Pd₆Ga₂O₉ [#10] by DFT (r2SCAN) -> cell volume V (Z = 2) 405.6 Å³
La2IrAs2 [P63/mmc] by DFT (r2SCAN) -> cell volume V (Z = 2) 251.7 Å³